With GGA-PBE, we obtain for rock salt lead monoselenide in Fm-3m, cubic a cell volume of 238.9 Å³ and a number of formula units Z of 4.